Computed values

When CuGaSeS [Cc] is calculated with r²SCAN, the formation energy is -0.64 eV per atom. When CdAl4As4S [R3m] is calculated with r²SCAN, the formation energy is -0.68 eV per atom. When RbNaMgCdBi2 [Pmm2] is calculated with MACE-MPA-0 (machine-learned potential), the formation energy is -0.36 eV per atom. When LaMgZn [P-6m2] is calculated with r²SCAN, the formation energy is -0.20 eV per atom. We ran r2SCAN+rVV10 on C10H8Cl2N2S2Si [P-1] and found that its formation energy is -0.18 eV per atom. We ran r²SCAN on La6IrPd2 [P21/c] and found that its formation energy is -0.59 eV per atom. When RbTlHg2Sb2 [P-3m1] is calculated with r²SCAN, the formation energy is -0.23 eV per atom. When NbNi7Pt4 [P-1] is calculated with r²SCAN, the formation energy is -0.19 eV per atom. When CsRbSn2O3 [R-3m] is calculated with r²SCAN, the formation energy is -1.57 eV per atom. We ran r²SCAN on Hf2MoAl [Fm-3m] and found that its formation energy is -0.28 eV per atom. When Cs2NdYTe4 [P2/m] is calculated with r²SCAN, the formation energy is -1.68 eV per atom. When C6H4Br2O2Te [Pc] is calculated with r2SCAN+D3(BJ), the formation energy is -0.11 eV per atom.